Simulation summary

Q: What does r2SCAN+rVV10 give for orthorhombic B2BaIn2O7 (space group No. 63)?
A: The hole eff. mass (directional harmonic avg.) is 2.100 m₀.

Task: estimate the r2SCAN+SOC result for conduction-band electrons in rhombohedral Bi2GeSe4 (space group No. 166) (remark: The undoped crystal's own electrons and holes change the coefficient by 10 μV/K or more up to 10¹⁹ per cm³ at 600 K and up to 10¹⁹ at 900 K, and the second set's often at heavier doping and lower temperature too. Those values, of which some even have their sign reversed, hang on the gap, and on giving electrons and holes the same relaxation time. r2SCAN usually makes a gap too narrow. HSE06 gives these bands a gap of 0.33 eV).
Answer: maximum power factor divided by relaxation time at 300 K 1.9 ×10¹⁰ W/(m K² s), maximum power factor divided by relaxation time at 600 K 13 ×10¹⁰ W/(m K² s) and maximum power factor divided by relaxation time at 900 K 35 ×10¹⁰ W/(m K² s)

Q: What does r2SCAN+SOC give for hole-type charge carriers in monoclinic C7H6CuIN4 (space group No. 5) (remark: The undoped crystal's own electrons and holes change the coefficient by 10 μV/K or more up to 10¹⁸ per cm³ at 900 K, and the second set's often at heavier doping and lower temperature too. Those values hang on the gap, and on giving electrons and holes the same relaxation time. r2SCAN usually makes a gap too narrow. HSE06 gives these bands a gap of 2.79 eV; The holes are so heavy that they may hop rather than move in bands, which the calculation assumes)?
A: The maximum power factor divided by relaxation time at 300 K is 3.4 ×10¹⁰ W/(m K² s), the maximum power factor divided by relaxation time at 600 K is 3.1 ×10¹⁰ W/(m K² s) and the maximum power factor divided by relaxation time at 900 K is 2.8 ×10¹⁰ W/(m K² s).

Task: estimate the r2SCAN with HSE06 band edges result for the F_O defect in monoclinic ordered CaHf0.5Zr0.5O3 (space group No. 14) (4e Wyckoff site, (x, y, z) = (0.35, 0.04, 0.25)) (remark: further charges may be stable).
Answer: E_ZPL (hole capture, initial charge 0) 5.39 eV, Franck–Condon relaxation energy on hole trapping by the 0 charge state 1.05 eV, mean phonon energy ħω for hole capture at q = 0 77 meV, HR factor S, lower limit (h⁺ capture, charge state 0) 13.7, crossing-point barrier for nonradiative multiphonon hole capture by the center in charge state 0 4.47 eV and vertical emission energy for radiative hole capture by the 0 state 4.34 eV

Q: What does r2SCAN give for trigonal Cd2F9K3Li (space group No. 164)?
A: The spontaneous magnetization is 0.052 T and the spin polarization at the Fermi level is -99 %.

Task: estimate the r2SCAN result for monoclinic F6MgV (space group No. 8).
Answer: formation energy -3.33 eV atom⁻¹

Q: What does r2SCAN give for the 151Eu Mössbauer spectrum of EuAsO2Cl (space group P21/m)?
A: The Eu Mössbauer isomer shift with respect to EuF3 is -13.1 mm/s, the quadrupole coupling eQV_zz at the Eu site is 11.63 mm/s, the electric field gradient Vzz at Eu is 9.25 ×10²¹ V/m² and the EFG asymmetry parameter η at the Eu site is 0.66.

Task: estimate the r2SCAN result for tetragonal GaLaRu (space group No. 129).
Answer: L* (CIELAB colour) 78, CIE a* -2, b* 5 and CIELAB chroma C* 5

Q: What does r2SCAN+rVV10 give for P4/mbm Ta3B2(110) on Pnma SrCaGe(100)?
A: The shortest interfacial contact distance is 2.74 Å and the interface dipole potential is 2.48 eV.

Task: estimate the r2SCAN+U+rVV10 result for monoclinic Br6CuOs (space group No. 12).
Answer: mean combined spin moment of each Cu atom and the polarization it induces 1 Bohr magnetons and mean combined spin moment of each Os atom and the polarization it induces 2 Bohr magnetons

Q: What does PET-OMat-S (machine-learned potential) give for tetragonal Pd5Sn7 (space group No. 107) (-1.5% strain applied along the [100] axis)?
A: The mean atomic volume is 21.6 Å³ per atom.

Task: estimate the r2SCAN with HSE06 band edges result for the v_P defect in rhombohedral OPYZn (space group No. 166) (in the growth limit that most favours this defect).
Answer: E_form at the VBM (q = +1) 0.67 eV, E_form at the VBM (q = 0) 2.01 eV, E_form at the VBM (q = -2) 4.55 eV and E_form at the VBM (q = -3) 5.96 eV

Task: estimate the r2SCAN+rVV10 and r2SCAN result for tetragonal La2Se4Sr (space group No. 122).
Answer: elastic stiffness constant C11 121 GPa, elastic stiffness constant C12 30.8 GPa, elastic stiffness constant C13 33.0 GPa, elastic stiffness constant C33 120 GPa, elastic stiffness constant C44 30.2 GPa and elastic stiffness constant C66 26.5 GPa

Q: What does r2SCAN+rVV10 with HSE06 band edges give for Fm-3m InTe(100) on F-43m ZnSe(110) (remark: this method failed a lab check: a barrier's change between two metals on one substrate)?
A: The electron Schottky barrier is 1.08 eV and the hole Schottky barrier is 1.26 eV.

Task: estimate the r2SCAN+U result for monoclinic F6K3V (space group No. 12) (remark: elastically unstable).
Answer: elastic stiffness constant C44 -2.6 GPa, elastic stiffness constant C55 20.1 GPa, elastic stiffness constant C66 3.6 GPa, elastic stiffness constant C15 5.3 GPa, elastic stiffness constant C25 -6.1 GPa and elastic stiffness constant C35 -9.3 GPa

Q: What does HSE06 give for monoclinic O8RbRhS2 (space group No. 12)?
A: The theoretical direct gap Eg^dir is 3.45 eV and the theoretical E_gap with SO coupling is 3.44 eV.